Computed values

| Compound | Space group | Theory | Result |
|---|---|---|---|
| Ti3CuRh2 | P4/mmm | HISS | unit cell volume 86.37 Å³; number of atoms in the cell 6 |
| C14 TiCr2 | P63/mmc | optB86b-vdW | cell volume (12 atoms) 157.9 Å³ |
| Zn2GeSiP4 | I-4 | r²SCAN+rVV10 | volume of the unit cell 307.7 Å³; number of formula units Z 2 |
| defect chalcopyrite zinc indium telluride | - | rSCAN | volume of the unit cell (Z = 2) 477.0 Å³ |
| SSe2Te3Zn6 | #1 | DFT (PBEsol) | volume of the conventional unit cell 293.2 Å³; number of formula units Z 1 |
| GeRuSc | #189 | DFT (PBE) | unit-cell volume 147.2 Å³; number of formula units Z 3; volume per atom 16.36 Å³ |
| Al2In3P2Sb3 | #160 | PET-OMat-S (machine-learned potential) | unit-cell volume (hexagonal axes) 893.6 Å³; number of atoms in the cell 30; volume per atom 29.79 Å³ |
| nickel monosilicide | #59 | AM05 | unit cell volume (4 atoms) 44.85 Å³ |
| Ni3P3V | #12 | r²SCAN+rVV10 | unit cell volume 1024 Å³; number of atoms in the cell 84 |
| AuGa | #11 | hybrid DFT (HSE06) | volume of the unit cell 70.37 Å³; number of atoms in the cell 4 |
| RbZn13 | #226 | DFT (r2SCAN) | conventional cell volume 1821 Å³; number of atoms in the cell 112; volume per atom 16.26 Å³ |
| AgLiP2Sr2 | #187 | AM05 | cell volume (Z = 1) 133.4 Å³; volume per atom 22.24 Å³ |
| inverse spinel Zn2SnO4 | Imma | r²SCANh | volume of the unit cell 321.7 Å³; number of atoms in the cell 28 |
| Ag16Cd8O32PtSi7 | #1 | DFT (r2SCAN) | volume of the unit cell 867.2 Å³; number of formula units Z 1 |
| silver gallium telluride | #122 | DFT (r2SCAN) | unit cell volume 491.2 Å³; number of formula units Z 4; volume per atom 30.70 Å³ |
| BN | Fmm2 | DFT (LDA) | volume of the unit cell (Z = 4) 70.28 Å³ |
| GeSc4Sn2 | #122 | DFT (r2SCAN) | volume of the conventional unit cell 633.9 Å³; number of formula units Z 4 |
| AlGa2In2P5 | #119 | GFN1-xTB (tight binding) | unit-cell volume 470.8 Å³; number of formula units Z 2; volume per atom 23.54 Å³ |
| Ge3Si4Sn | #160 | PET-MAD-S 1.6 (machine-learned potential) | volume of the conventional unit cell (hexagonal axes) 547.3 Å³; number of formula units Z 3 |
| LaTlOSe2 | Aem2 | DFT (r2SCAN) | cell volume (20 atoms) 475.5 Å³; volume per atom 23.77 Å³ |
| GeLuRu2Si | #42 | AM05 | conventional cell volume (20 atoms) 329.1 Å³ |
| FeRhPtAl | Pmmm | DFT (PBEsol) | unit cell volume (4 atoms) 54.03 Å³ |
| YInCO | R-3m | DFT (PBEsol) | unit-cell volume (hexagonal axes, Z = 6) 369.0 Å³ |
| As2La4PSb | #65 | SevenNet-l3i5 (machine-learned potential) | unit cell volume 488.5 Å³; number of atoms in the cell 16; volume per atom 30.53 Å³ |
| Ge3Hf5 | #193 | DFT (PBEsol) | cell volume V 297.1 Å³; number of formula units Z 2 |
| Co3Fe | #47 | DFT (PBEsol) | cell volume 42.31 Å³; number of atoms in the cell 4; volume per atom 10.58 Å³ |
| PtAu2Sn4 | C2/m | r²SCAN+rVV10 | unit-cell volume (Z = 2) 318.2 Å³ |
| Ge2TaVZr2 | #71 | DFT (PBEsol) | volume of the unit cell 207.0 Å³; number of atoms in the cell 12 |
| Al3CoNi2 | #164 | PET-OMat-S (machine-learned potential) | unit cell volume (Z = 1) 71.49 Å³ |
| manganese(II) sulfide | #166 | DFT (PBEsol) | conventional cell volume (hexagonal axes, Z = 3) 95.66 Å³; volume per atom 15.94 Å³ |
| Bi2O2Te | I4/mmm | PET-OMAD-S (machine-learned potential) | unit cell volume 198.4 Å³; number of formula units Z 2 |
| FeGaGe | #216 | vdW-DF-cx | cell volume 179.4 Å³; number of atoms in the cell 12; volume per atom 14.95 Å³ |